{"compound": "AgHg₂InTe₄ (110)", "space_group": "I4̄2m", "method": "HSE06, as a correction to r2SCAN+rVV10", "surface HSE06-calculated ionization energy (IE) [eV]": 5.27, "surface electron affinity (EA) from the HSE06 hybrid functional [eV]": 4.69}
{"compound": "CaLaPt₄Sn₂", "space_group": "P6̄m2", "method": "DFT-r2SCAN", "optical reflectivity R at 450 nm [%]": 40, "optical reflectivity R at 550 nm [%]": 45, "optical reflectivity R at 633 nm [%]": 51, "optical reflectivity R at 650 nm [%]": 53}
{"compound": "Ba2HgTe2F2", "space_group": "P-4m2", "method": "r2SCAN+rVV10", "energy above the hull (EAH) [meV per atom]": 0.0, "cohesive energy of the solid [eV per atom]": 4.20, "D_calc [g/cm^3]": 6.56, "formation energy with SOC [eV per atom]": -2.492}
{"compound": "AlLa2Y", "space_group": "P4/mmm", "method": "PET-OMAD-S (machine-learned potential)", "remark": "doubtful: it relaxed to a cell whose proportions differ from the given one's by over 8%; without LO-TO splitting", "ω_max(Γ) [cm^-1]": 164}